First-principles data

Within SevenNet-l3i5 (machine-learned potential), Ni3Sn2Sb2 (C2/m) is found to have a cell volume V of 261.1 Å³, a number of formula units Z of 2 and a volume per atom of 18.65 Å³.
Within DFT (PBE), KZn₄PO₃ (P6̄m2, No. 187) is found to have a unit cell volume of 146.5 Å³ and a number of formula units Z of 1.
BaSrCd₄N₄ (C2/m, No. 12) was studied in r2SCAN meta-GGA, where its cell volume (20 atoms) equals 344.9 Å³ and its volume per atom equals 17.25 Å³.
LaNi4Al2 (I4/mmm) was studied in BEEF-vdW, where its volume of the conventional unit cell equals 209.3 Å³, its number of formula units Z equals 2 and its volume per atom equals 14.95 Å³.
Within DFT (PBEsol), Ba2ZnCd (Fm-3m) is found to have a volume of the conventional unit cell of 545.8 Å³ and a number of formula units Z of 4.
Within DFT-LDA, ordered GaAs₀.₇₅P₀.₂₅ (P4̄3m, No. 215) is found to have a volume of the conventional unit cell of 173.9 Å³ and a number of atoms in the cell of 8.
Ta₂MoO₆ (P4₂/mnm, No. 136) was studied in PET-MAD-S 1.6 (machine-learned potential), where its unit-cell volume (Z = 2) equals 207.7 Å³ and its volume per atom equals 11.54 Å³.
Mg₃SeTe₂ (Imm2, No. 44) was studied in DFT (PBEsol), where its cell volume equals 369.5 Å³ and its number of atoms in the cell equals 12.
Within DFT (PBE), ordered CsBr₀.₂Cl₀.₈ (Cmm2, No. 35) is found to have a cell volume V of 3171 Å³ and a number of atoms in the cell of 40.
Within DFT (PBEsol), Be₈SeO₇ (P3m1, No. 156) is found to have a volume of the unit cell of 127.8 Å³ and a number of atoms in the cell of 16.
KOs₂O₆ (P4/mmm, No. 123) was studied in DFT (PBE), where its conventional cell volume (Z = 1) equals 113.1 Å³ and its volume per atom equals 12.57 Å³.
Mg₂Pb₂Se₃Te (P3m1, No. 156) was studied in PET-MAD-S 1.6 (machine-learned potential), where its cell volume equals 272.6 Å³ and its number of formula units Z equals 1.
Ba₂Mg₂As₂O (I4/mmm, No. 139) was studied in DFT (PBEsol), where its cell volume (Z = 2) equals 324.7 Å³.
Within r2SCAN meta-GGA, Be5Si2N6 (C2/c) is found to have a cell volume V of 1211 Å³ and a number of formula units Z of 12.
Within r²SCAN+rVV10, In₃NbS₆ (I4̄m2, No. 119) is found to have a cell volume V (Z = 8) of 1846 Å³.
P₂O₂F₄ (P2₁/m, No. 11) was studied in r²SCAN+D4, where its unit cell volume equals 242.2 Å³ and its number of formula units Z equals 2.